Computed values

ZrSc3S4 [Pm-3m] was studied in DFT-r2SCAN, where its unit cell volume equals 141.8 Å³ and its number of formula units Z equals 1.